DFT results

* RbK2Br3 (space group P-3m1): SevenNet-l3i5+D3(BJ) (machine-learned potential) conventional cell volume 222.8 Å³, number of atoms in the cell 6, volume per atom 37.13 Å³
* TiWC2 (space group R-3m): DFT-r2SCAN conventional cell volume (hexagonal axes) 122.3 Å³, number of atoms in the cell 12
* Sc5Al (space group Cmcm): DFT-r2SCAN conventional cell volume 1099 Å³, number of formula units Z 8
* CrNbN2 (space group R-3m): DFT-r2SCAN (remark: doubtful: it relaxed to a cell whose proportions differ from the given one's by over 8%) conventional cell volume (hexagonal axes) 118.8 Å³, number of atoms in the cell 12
* Mg4ScSe5 (space group I4/mmm): DFT-r2SCAN conventional cell volume 411.2 Å³, number of formula units Z 2
* Co2Cu4AgMg (space group Pmm2): DFT-PBEsol conventional cell volume (Z = 1) 100.3 Å³
* HfMn2As2 (space group I4/mmm): DFT (LDA) conventional cell volume (Z = 2) 142.6 Å³
* ordered In0.5Ga0.5N (space group Pm): GFN1-xTB (tight binding) conventional cell volume 239.1 Å³, number of atoms in the cell 16, volume per atom 14.95 Å³
* La2ZnAgGe2 (space group P-6m2): DFT-r2SCAN conventional cell volume 143.2 Å³, number of formula units Z 1
* LaPtGeSi2 (space group I4mm): DFT-r2SCAN conventional cell volume (10 atoms) 190.7 Å³
* Ta3MoC4 (space group Pm-3m): PET-MAD-S 1.6 (machine-learned potential) conventional cell volume 87.24 Å³, number of atoms in the cell 8, volume per atom 10.91 Å³
* Na4HI3 (space group Pm-3m): MS2 conventional cell volume (Z = 1) 246.3 Å³
* W3Se5Te (space group Cm): GFN1-xTB (tight binding) (remark: doubtful: it relaxed to a cell whose proportions differ from the given one's by over 8%) conventional cell volume 339.8 Å³, number of formula units Z 2
* VW4Mo2 (space group P-1): DFT-r2SCAN conventional cell volume (Z = 1) 108.2 Å³
* Ca2Ge4O9 (space group P-1): DFT-r2SCAN conventional cell volume 421.5 Å³, number of atoms in the cell 30
* Ga2HfO5 (space group Cmcm): DFT-r2SCAN conventional cell volume (32 atoms) 382.7 Å³, volume per atom 11.96 Å³